DFT results

Compound, Symmetry, Case, Functional, Remark, Result
YSc2GaN4, Pm, on the lattice of YIn2GaN4, HSE06 hybrid DFT, -, lowest zone-center optical phonon frequency (negative if imaginary) 118.0 cm⁻¹
SrMgSb, I4/mmm, -, HSE06 hybrid DFT, -, lowest zone-center optical phonon frequency (negative if imaginary) 64.94 cm⁻¹
Cs2K2ZnBi2, R-3m, -, r2SCAN meta-GGA, -, lowest zone-center optical phonon frequency (negative if imaginary) 20.61 cm⁻¹
AGS, P3m1, -, DFT (PBEsol), -, lowest zone-center optical phonon frequency (negative if imaginary) 59.59 cm⁻¹
LaRhAl4Si2, P4/mmm, -, HSE06 hybrid DFT, -, lowest zone-center optical phonon frequency (negative if imaginary) 93.31 cm⁻¹
In2Al4AsSb5, P3m1, on the lattice of Ga2Al4AsSb5, PET-OMat-S (machine-learned potential), -, lowest zone-center optical phonon frequency (negative if imaginary) 21.24 cm⁻¹
TiFe2Co2Au, Imm2, "+2% biaxial strain in the (001) plane, other dimensions held", r2SCAN meta-GGA, doubtful, lowest zone-center optical phonon frequency (negative if imaginary) 103.5 cm⁻¹
InAlO3, R3m, -, SevenNet-0+D3(BJ) (machine-learned potential), -, lowest zone-center optical phonon frequency (negative if imaginary) 170.8 cm⁻¹
fluorite-type CoSi2, Fm-3m, +6.75% shear strain between [110] and [001], HSE03, -, lowest zone-center optical phonon frequency (negative if imaginary) 318.5 cm⁻¹
InGa4PAs4, R3m, at 2 GPa, r2SCAN meta-GGA, -, lowest zone-center optical phonon frequency (negative if imaginary) 38.67 cm⁻¹
Cs2Fe4Se3S, Amm2, -, SevenNet-l3i5 (machine-learned potential), -, lowest zone-center optical phonon frequency (negative if imaginary) 55.51 cm⁻¹
Cu5Ge, R32, -, DFT (PBEsol), -, lowest zone-center optical phonon frequency (negative if imaginary) 108.4 cm⁻¹
Ba2Au4ZnGaIn2, C222, +2% biaxial strain in the (001) plane, DFT (PBEsol), -, lowest zone-center optical phonon frequency (negative if imaginary) 23.81 cm⁻¹
SrSnTeO6, P312, -, r2SCAN meta-GGA, -, lowest zone-center optical phonon frequency (negative if imaginary) 127.5 cm⁻¹; direction-averaged lattice contribution to the thermal conductivity at 300 K 8.011 W/m-K; κph(300 K) perpendicular to the c axis 9.920 W/m-K; c-axis lattice thermal conductivity at 300 K 4.193 W/m-K; average lattice thermal conductivity of the isotopically pure crystal at 300 K 8.129 W/m-K
Si3Se4, Pbam, +1.6% uniaxial strain along [010], vdW-DF3-opt1, -, lowest zone-center optical phonon frequency (negative if imaginary) 42.74 cm⁻¹
Ga2TaBiO8, Cmmm, -, DFT (PBEsol), -, lowest zone-center optical phonon frequency (negative if imaginary) 38.02 cm⁻¹
Nb2VMn, Fm-3m, -, r2SCAN meta-GGA, -, lowest zone-center optical phonon frequency (negative if imaginary) 221.8 cm⁻¹
La2Rh3Al, R-3m, -, DFT (PBEsol), -, "lowest zone-center optical phonon frequency (negative if imaginary) 84.98 cm⁻¹; ρab (phonon-limited, 300 K) 30.01 μΩ cm; c-axis resistivity due to electron-phonon scattering at 300 K 23.49 μΩ cm; electron-phonon coupling strength λ 0.328; electronic mean free path at T = 300 K 7.431 nm"
Sc4GeSe2Te, P2/m, -, r2SCAN meta-GGA, -, lowest zone-center optical phonon frequency (negative if imaginary) 84.63 cm⁻¹
Ta3Nb3As3Sb2P, C2, at 6 GPa, PET-MAD-S 1.6 (machine-learned potential), -, lowest zone-center optical phonon frequency (negative if imaginary) 85.47 cm⁻¹
Hf4AsSnN2, P-6m2, -, DFT (PBEsol), -, "lowest zone-center optical phonon frequency (negative if imaginary) 68.69 cm⁻¹; ρab (phonon-limited, 300 K) 13.07 μΩ cm; c-axis resistivity due to electron-phonon scattering at 300 K 43.64 μΩ cm; electron-phonon coupling strength λ 0.319; electronic mean free path at T = 300 K 10.07 nm"
In2S3, R-3m, -, rVV10, doubtful: it relaxed to a cell whose proportions differ from the given one's by over 8%, lowest zone-center optical phonon frequency (negative if imaginary) -94.25 cm⁻¹
Hf2Ru, P-3m1, -, SevenNet-l3i5 (machine-learned potential), -, lowest zone-center optical phonon frequency (negative if imaginary) 69.41 cm⁻¹
Cu2CdGeTe2Se2, C2, -, DFT (PBEsol), -, lowest zone-center optical phonon frequency (negative if imaginary) 43.27 cm⁻¹
Ba2RuH6, Fm-3m, -, DFT (PBEsol), -, lowest zone-center optical phonon frequency (negative if imaginary) 99.11 cm⁻¹; average electronic part of the relative permittivity 4.644; isotropically averaged refractive index n(λ → ∞) 2.155; optical birefringence (extraordinary minus ordinary) 0.000
TeO2, C2/c, -, HSE06+D3(BJ), -, lowest zone-center optical phonon frequency (negative if imaginary) 121.6 cm⁻¹
lithium perrhenate, I41cd, -, MACE-MPA-0+D3(BJ) (machine-learned potential), -, lowest zone-center optical phonon frequency (negative if imaginary) 27.75 cm⁻¹
Rh2ZnIn, P4/mmm, "+2% biaxial strain in the (110) plane, other dimensions held", DFT (PBEsol), -, lowest zone-center optical phonon frequency (negative if imaginary) 114.3 cm⁻¹
Sc3InAl2N6, P3m1, -, r2SCAN meta-GGA, -, lowest zone-center optical phonon frequency (negative if imaginary) 94.45 cm⁻¹; direction-averaged lattice contribution to the thermal conductivity at 300 K 7.760 W/m-K; κph(300 K) perpendicular to the c axis 8.365 W/m-K; average lattice thermal conductivity of the isotopically pure crystal at 300 K 7.766 W/m-K
InBiO4, P2/c, +1.5% biaxial strain in the (001) plane, r2SCAN meta-GGA, -, lowest zone-center optical phonon frequency (negative if imaginary) 105.5 cm⁻¹
CdZn3Se4, P-4m2, +1.5% biaxial strain in the (110) plane, HSE06 hybrid DFT, -, lowest zone-center optical phonon frequency (negative if imaginary) 47.13 cm⁻¹
Ga2B4As3Sb3, P3m1, -1% biaxial strain in the (0001) plane, DFT (PBEsol), -, lowest zone-center optical phonon frequency (negative if imaginary) 46.13 cm⁻¹